Calculated properties

Gd3YV4O16 [C222, orthorhombic] / DFT (r2SCAN) / occupation n_5d per Gd atom 1.1 / occupied Gd 5d band centre relative to the VBM -2.52 eV / occupation n_4f per Gd atom 7.1 / occupied Gd 4f band centre relative to the VBM -1.89 eV / occupation n_4d per Y atom 1.1 / occupied Y 4d band centre relative to the VBM -2.52 eV
LuCr4Al8 [I4/mmm] / DFT (r2SCAN) / occupation n_5d per Lu atom 2.3 / mean energy of the filled lutetium 5d states measured from the Fermi level -2.56 eV / occupation n_4f per Lu atom 14 / mean energy of the filled lutetium 4f states measured from the Fermi level -5.20 eV / occupation n_3d per Cr atom 5.1 / mean energy of the filled chromium 3d states measured from the Fermi level -2.47 eV
ZrTi2ZnN [P4/mmm] / DFT (r2SCAN) / occupation n_2p per N atom 4.1 / mean energy of the filled nitrogen 2p states measured from the Fermi level -5.39 eV
Mn6Ga5Al [Cmmm] / DFT (r2SCAN) / occupation n_3p per Al atom 2.5 / mean energy of the filled aluminum 3p states measured from the Fermi level -3.83 eV
CsTlAs [C2/m, monoclinic] / r2SCAN+rVV10 / occupation n_5p per Cs atom 5.9 / occupied Cs 5p band centre relative to the VBM -9.96 eV / occupation n_6s per Tl atom 1.7 / occupied Tl 6s band centre relative to the VBM -5.82 eV / occupation n_6p per Tl atom 1.5 / occupation n_4s per As atom 1.7
Ta7Mn6 [R-3m, rhombohedral] / DFT (r2SCAN) / occupation n_5d per Ta atom 4.1 / mean energy of the filled tantalum 5d states measured from the Fermi level -2.11 eV / occupation n_3d per Mn atom 5.7 / mean energy of the filled manganese 3d states measured from the Fermi level -2.34 eV
Au2MnAl [P4/mmm, tetragonal] / DFT (r2SCAN) / occupation n_5d per Au atom 9.6 / mean energy of the filled gold 5d states measured from the Fermi level -5.58 eV / occupation n_3d per Mn atom 5.5 / mean energy of the filled manganese 3d states measured from the Fermi level -3.54 eV / occupation n_3p per Al atom 2.6 / mean energy of the filled aluminum 3p states measured from the Fermi level -4.52 eV
C28H22CuF12N8OP2 [C2, monoclinic] / r2SCAN+rVV10 / occupation n_2p per O atom 5.1 / occupied O 2p band centre relative to the VBM -4.87 eV / occupation n_2p per N atom 3.3 / occupied N 2p band centre relative to the VBM -4.51 eV / occupation n_1s per H atom 0.6 / occupied H 1s band centre relative to the VBM -6.25 eV
Dy2OSeF2 [P63/m] / DFT (r2SCAN) / occupation n_2p per F atom 5.6 / occupied F 2p band centre relative to the VBM -5.75 eV
B20 RhSi [P213] / DFT (r2SCAN) / occupation n_4d per Rh atom 8.4 / mean energy of the filled rhodium 4d states measured from the Fermi level -3.54 eV / occupation n_3p per Si atom 2.6 / mean energy of the filled silicon 3p states measured from the Fermi level -5.10 eV
Sc3PdSn3 [C2/m, monoclinic] / DFT (r2SCAN) / occupation n_3d per Sc atom 1.8 / mean energy of the filled scandium 3d states measured from the Fermi level -1.65 eV / occupation n_4d per Pd atom 9.3 / mean energy of the filled palladium 4d states measured from the Fermi level -3.62 eV / occupation n_5s per Sn atom 1.4 / mean energy of the filled tin 5s states measured from the Fermi level -7.81 eV
YMnC2 [P6_3/mmc, hexagonal] / DFT (r2SCAN) / occupation n_4d per Y atom 2.1 / mean energy of the filled yttrium 4d states measured from the Fermi level -3.45 eV / occupation n_3d per Mn atom 5.5 / mean energy of the filled manganese 3d states measured from the Fermi level -2.75 eV / occupation n_2p per C atom 3.4 / mean energy of the filled carbon 2p states measured from the Fermi level -4.79 eV
C16H12Ag2N8 [P-1, triclinic] / r2SCAN+rVV10 / occupation n_4d per Ag atom 9.8 / occupied Ag 4d band centre relative to the VBM -1.79 eV / occupation n_2p per C atom 2.7 / occupied C 2p band centre relative to the VBM -5.57 eV / occupation n_2p per N atom 3.6 / occupied N 2p band centre relative to the VBM -4.26 eV
Tl2Pu2HfSe6 [C2/m, monoclinic] / r2SCAN+rVV10 / occupation n_6s per Tl atom 1.9 / occupied Tl 6s band centre relative to the VBM -5.00 eV / occupation n_6p per Tl atom 0.9 / occupation n_6d per Pu atom 2.0 / occupation n_5f per Pu atom 5.3 / occupied Pu 5f band centre relative to the VBM -0.87 eV
C26H18N8O6 [P-1, triclinic] / r2SCAN+rVV10 / occupation n_2p per N atom 3.6 / occupied N 2p band centre relative to the VBM -4.57 eV
GaCrMoO6 [P42nm] / r2SCAN+U / occupation n_4d per Mo atom 3.2 / occupied Mo 4d band centre relative to the VBM -5.07 eV / occupation n_2p per O atom 4.9 / occupied O 2p band centre relative to the VBM -3.38 eV
C19H24N4O3 [P1] / r2SCAN+rVV10 / occupation n_2p per N atom 3.7 / occupied N 2p band centre relative to the VBM -4.08 eV
BaZr4(AsO4)6 [R-3, rhombohedral] / DFT (r2SCAN) / occupation n_4p per As atom 1.1 / occupied As 4p band centre relative to the VBM -4.35 eV / occupation n_2p per O atom 5.0 / occupied O 2p band centre relative to the VBM -1.92 eV
Y3PdZn3Si2 [P-62m] / DFT (r2SCAN) / occupation n_4d per Y atom 2.3 / mean energy of the filled yttrium 4d states measured from the Fermi level -2.37 eV / occupation n_4d per Pd atom 9.4 / mean energy of the filled palladium 4d states measured from the Fermi level -3.26 eV / occupation n_3d per Zn atom 10 / mean energy of the filled zinc 3d states measured from the Fermi level -7.27 eV
BaIrAuGa2 [P4/mmm, tetragonal] / DFT (r2SCAN) / occupation n_4s per Ga atom 1.4 / mean energy of the filled gallium 4s states measured from the Fermi level -6.59 eV / occupation n_4p per Ga atom 2.2 / mean energy of the filled gallium 4p states measured from the Fermi level -3.14 eV
Ba2ZnGa [P21/m] / DFT (r2SCAN) / occupation n_4p per Ga atom 3.5 / mean energy of the filled gallium 4p states measured from the Fermi level -1.49 eV
Sc2V3O8 [P-1, triclinic] / r2SCAN+U / occupation n_3d per Sc atom 1.1 / occupied Sc 3d band centre relative to the VBM -4.63 eV / occupation n_3d per V atom 3.1 / occupied V 3d band centre relative to the VBM -2.92 eV / occupation n_2p per O atom 5.0 / occupied O 2p band centre relative to the VBM -4.26 eV
Sm3Ti3O8Se2 [P21/m] / r2SCAN+U / occupation n_5d per Sm atom 1.3 / occupied Sm 5d band centre relative to the VBM -4.01 eV / occupation n_3d per Ti atom 2.0 / occupied Ti 3d band centre relative to the VBM -4.90 eV / occupation n_2p per O atom 4.9 / occupied O 2p band centre relative to the VBM -4.72 eV
CeV2O5 [Cmcm] / r2SCAN+U / occupation n_5d per Ce atom 1.1 / occupied Ce 5d band centre relative to the VBM -5.27 eV / occupation n_4f per Ce atom 1.2 / occupied Ce 4f band centre relative to the VBM -0.46 eV / occupation n_3d per V atom 3.0 / occupied V 3d band centre relative to the VBM -3.64 eV